Within r2SCAN + SOC, electrons in α-quartz SiO2 [P3221] is found to have a thermoelectric power at 900 K and a carrier density of 1e+18 cm⁻³ of -547 μV/K, a thermoelectric power at 900 K and a carrier density of 1e+19 cm⁻³ of -350 μV/K and a thermoelectric power at 900 K and a carrier density of 1e+20 cm⁻³ of -166 μV/K.
Within r2SCAN+rVV10 with HSE06 band edges, hexagonal MgTe (11-20) on an orthorhombic MgB7 (011) substrate is found to have a valence band offset (MgTe relative to MgB7) of -0.727 eV and a conduction band offset (MgTe relative to MgB7) of 0.233 eV.
Within r2SCAN with HSE06 band edges, boron incorporated on the carbon sublattice (BC) in Al2CS [I-42d] is found to have an emission linewidth at 300 K for hole capture by the -1 charge state of 0.41 eV.
Within DFT-r2SCAN, YRuAl5 [P4/mmm] is found to have a spectral reflectance R(λ) at 450 nm of 46 %, a spectral reflectance R(λ) at 550 nm of 49 %, a spectral reflectance R(λ) at 633 nm of 52 % and a spectral reflectance R(λ) at 650 nm of 53 %.
Within HSE06 + SOC, electrons in α-TeO2 [P41212] is found to have a max. power factor/τ (T = 300 K) of 16 ×10¹⁰ W/(m K² s), a max. power factor/τ (T = 600 K) of 38 ×10¹⁰ W/(m K² s) and a max. power factor/τ (T = 900 K) of 53 ×10¹⁰ W/(m K² s).
Within r2SCAN+rVV10, CsHg5Cl11 [C2/m] is found to have a B/G of 1.96, a longitudinal sound velocity of 2.23 km/s, a shear wave velocity of 1.23 km/s, a Debye velocity of 1.37 km/s, a Debye temperature of 135 K and a κL,min of 0.28 W/m-K.
Within r2SCAN+rVV10, a tetragonal MgF2 (101)/rhombohedral InSe (0001) stack is found to have an interface separation energy of 0.228 J m-2, a smallest cross-interface atomic separation of 2.99 Å and an interface dipole of 0.320 eV.
Within DFT-r2SCAN, V6AuAl [Pm-3] is found to have a partial DOS of V 3d states at EF per eV and V atom of 1.38, a partial DOS of Au 5d states at EF per eV and Au atom of 0.25 and a partial DOS of Al 3p states at EF per eV and Al atom of 0.25.